Simulation summary

## NaYRuH₆ (F-43m), missing hydrogen atom (VH)
hybrid DFT (HSE06) results
E(+/0) - E_VBM: 1.89 eV
E_CBM - E(+/0): 2.06 eV
E(0/−) - E_VBM: 3.26 eV
E_CBM - E(0/−): 0.68 eV

## BiInTeS₂ (P2₁/m), missing tellurium atom (VTe)
DD-RSH-CAM results
remark: further charges may be stable
E(2+/0) - E_VBM: 0.99 eV
E_CBM - E(2+/0): 0.64 eV

## melt-quenched amorphous Zn₂₀Sn₂₀O₆₀ (at.%), interstitial carbon (Cᵢ), site average
DFT (r2SCAN) results
remark: the same calculation in HSE06 failed its lab check; a learned potential made the glass; only 2 of 6 sites gave a value
E(4+/3+) - E_VBM: 1.42 eV
E(3+/2+) - E_VBM: 0.64 eV
E(2+/+) - E_VBM: 1.79 eV
E(+/0) - E_VBM: 1.37 eV

## melt-quenched amorphous Te₃₃.₃₃O₆₆.₆₇ (at.%), zirconium replacing tellurium (ZrTe), site average
hybrid DFT (HSE06) results
remark: this method failed its lab check; a learned potential made the glass; the carrier often lies away from the defect
E(+/0) - E_VBM: 0.66 eV
E_CBM - E(+/0): 3.27 eV
E(0/−) - E_VBM: 2.87 eV
E_CBM - E(0/−): 1.05 eV

## YNiSb (F-43m), interstitial hydrogen (Hᵢ)
DD-RSH-CAM results
E(+/0) - E_VBM: 0.16 eV
E_CBM - E(+/0): 0.03 eV

## Ca4Nb2O9 (P21/c), interstitial Nb
DD-RSH-CAM results
E(2+/+) - E_VBM: 5.16 eV
E_CBM - E(2+/+): 1.09 eV

## SrZr₆O₂F₂₂ (P6₃mc), niobium replacing zirconium (NbZr), on the 6c site with fractional coordinates (0.17, 0.83, 0.38)
hybrid DFT (HSE06) results
remark: The perfect crystal gains by a distortion that a defect or a carrier set off in another calculation, so it is probably unstable at 0 K, and these numbers are for the undistorted form
E(+/0) - E_VBM: 4.15 eV
E_CBM - E(+/0): 2.63 eV

## monoclinic HfO2 (P21/c), Mg on Hf's site next to a vacancy of O
DFT (r2SCAN) results
remark: at or just beyond a band edge in HSE06
E(2−/3−) - E_VBM: 4.92 eV

## zinc-blende InAs (F-43m), Zr on In's site
r2SCAN+rVV10 with HSE06 band edges results
remark: further charges may be stable
E(+/0) - E_VBM: 0.42 eV
E_CBM - E(+/0): 0.00 eV

## Y₂(CO₃)₃ (yttrium carbonate) (I2₁3), oxygen self-interstitial (Oᵢ)
hybrid DFT (HSE06) results
E(2+/+) - E_VBM: 0.37 eV
E_CBM - E(2+/+): 7.36 eV
E(+/0) - E_VBM: 1.78 eV
E_CBM - E(+/0): 5.95 eV

## AlN (aluminum nitride), cadmium replacing aluminum (CdAl)
PBE0 results
E(+/0) - E_VBM: 0.72 eV
E(0/−) - E_VBM: 1.36 eV

## BaSi₆N₈ (Imm2), carbon replacing nitrogen (CN), crystallographic site 4d, (x, y, z) = (0, 0.32, 0.14)
hybrid DFT (HSE06) results
E(+/0) - E_VBM: 0.17 eV
E_CBM - E(+/0): 4.35 eV
E(0/−) - E_VBM: 1.57 eV
E_CBM - E(0/−): 2.94 eV